compound  space group  functional  result
CsCl-type CoAl  -  MS1  unit cell volume (Z = 1) 22.53 Å³
NiSO4  Cmcm  PBE+U  unit cell volume 266.6 Å³; number of atoms in the cell 24
MgCuAl  Imma  r²SCAN  unit cell volume (Z = 4) 186.7 Å³
Ge1 O8 Sn2 Zr1  Cmm2  LDA  unit cell volume 270.2 Å³; number of formula units Z 2; volume per atom 11.26 Å³
Co2 Mn2 O10 P1 V1  C2  r²SCAN+U  unit cell volume (Z = 2) 365.4 Å³
K3 O8 Ta1  I-42m  r²SCAN  unit cell volume 360.5 Å³; number of atoms in the cell 24; volume per atom 15.02 Å³
ZnO2  Pa-3  r²SCAN  unit cell volume 115.7 Å³; number of formula units Z 4; volume per atom 9.640 Å³
As3 Ir1 La2 Rh4  P-4m2  MACE-MPA-0 (machine-learned potential)  unit cell volume 188.7 Å³; number of atoms in the cell 10; volume per atom 18.87 Å³
Al2ScSn  P4/mmm  PET-OMat-S (machine-learned potential)  unit cell volume 78.92 Å³; number of atoms in the cell 4; volume per atom 19.73 Å³
Au1 Bi1  P3m1  PET-OMAD-S (machine-learned potential)  unit cell volume 313.6 Å³; number of formula units Z 6; volume per atom 26.14 Å³
Ge3 S1 Se3 Sn1  Amm2  r²SCAN  unit cell volume (16 atoms) 375.7 Å³; volume per atom 23.48 Å³
AgLi3Se2  Cmme  PBEsol  unit cell volume 599.6 Å³; number of atoms in the cell 24; volume per atom 24.98 Å³
Heusler ScNi2In  -  r²SCAN  unit cell volume 240.8 Å³; number of formula units Z 4
Na2Co3Al2O9  C2/m  r²SCAN+U  unit cell volume (32 atoms) 355.8 Å³
Hg6S3Se2Te  R3m  MACE-MPA-0 (machine-learned potential)  unit cell volume (hexagonal axes) 1083 Å³; number of formula units Z 3
As1 In1 Te3  P21/c  r²SCAN+rVV10  unit cell volume 689.8 Å³; number of atoms in the cell 20
Nb2 Sc1 Si1 Sn2 Zr2  Ima2  r²SCAN  unit cell volume (32 atoms) 636.2 Å³
In1 N2 Y1  R-3m  rev-vdW-DF2  unit cell volume (hexagonal axes) 166.1 Å³; number of formula units Z 3
Al8 Ir3 Pt2 Rh3  Fmm2  r²SCAN  unit cell volume (64 atoms) 871.0 Å³; volume per atom 13.61 Å³
La1 O6 Sc2 Y1  P-3m1  r²SCAN  unit cell volume 143.3 Å³; number of formula units Z 1; volume per atom 14.33 Å³
Ba1 Ge1 O6 S1  P-1  r²SCAN  unit cell volume (Z = 8) 1045 Å³; volume per atom 14.52 Å³
Pb1 S1 Se5 Sn4  C2/m  r²SCAN  unit cell volume 606.0 Å³; number of atoms in the cell 22; volume per atom 27.54 Å³
Al1 Mo1 Ti3 W1  I4/mmm  PBEsol  unit cell volume 376.0 Å³; number of formula units Z 4
Ge1 Ti1 V1  I4/mmm  r²SCAN+D3(BJ)  unit cell volume 176.4 Å³; number of atoms in the cell 12
As3 Ga2 P1 Sb2  Pmm2  LDA  unit cell volume (8 atoms) 208.5 Å³
Si3 Tc5  I4/mcm  PBEsol  unit cell volume (Z = 4) 421.1 Å³
Li2CdSe2  P3m1  r²SCAN  unit cell volume 107.2 Å³; number of formula units Z 1; volume per atom 21.43 Å³
Ca1 Cr1 O7 P2  P-1  r²SCAN+U  unit cell volume 268.6 Å³; number of atoms in the cell 22; volume per atom 12.21 Å³
Tl2Se5  C2/m  r²SCAN  unit cell volume (Z = 2) 401.0 Å³
As1 Ga2 In1 Sb2  P3m1  HISS  unit cell volume 170.0 Å³; number of atoms in the cell 6
CuZn2InSe4  I-4  r²SCAN  unit cell volume (16 atoms) 377.9 Å³; volume per atom 23.62 Å³
Pd2CuIn  P4/mmm  LDA  unit cell volume (4 atoms) 57.99 Å³; volume per atom 14.50 Å³